Simulation summary

crystal, symmetry, theory, plasma frequency [eV], root mean square (RMS) electron velocity on the Fermi surface [×10⁵ m/s], ρ0λ product [×10⁻¹⁶ Ω m²], lowest plasma frequency ωp [eV], maximum plasma frequency [eV], product of resistivity and electron mean free path along the most favourable axis [×10⁻¹⁶ Ω m²]
Hf5FeZn4, P4/mmm, r2SCAN, 2.66, 3.49, 26.8, 1.61, 3.05, 21.4
Sr2Pt6GeP, Pmmn, r2SCAN, 3.36, 4.55, 21.8, 2.93, 3.61, 18.4
HfZrTiNiPd3As4, Pm, r2SCAN, 0.93, 2.55, 150, 0.71, 1.08, 105
BaMgPtGe2, I-4m2, r2SCAN, 4.15, 6.41, 19.0, 3.80, 4.31, 17.2
ScTiP, P4/nmm, r2SCAN, 3.44, 3.45, 15.3, 2.30, 3.88, 12.3
Au5InTe, P4/mmm, r2SCAN, 5.72, 8.47, 14.0, 5.68, 5.80, 13.5
AgAu2Zn2, C2/m, r2SCAN, 8.14, 13.5, 10.3, 7.15, 9.13, 8.47
Ba2In3Ge2, C2/m, r2SCAN, 3.36, 5.75, 27.8, 3.10, 3.81, 21.9